Calculated properties

Crystal, Symmetry, Functional, Density of states within about 0.2 eV of the Fermi level [states/eV per atom]
HfPbSi2CGe3, Cm, r²SCAN+SOC, 0.107